Formula	Symmetry	Method	Adhesion work on the Cu(111) surface (r2SCAN meta-GGA) [J m-2]	Specific interfacial energy in contact with copper (111) using the r2SCAN functional [J m-2]	Wetting ratio W_ad/2γ with Cu(111) (r²SCAN)
HfN5Sc4	Immm	r2SCAN	1.24	1.80	0.40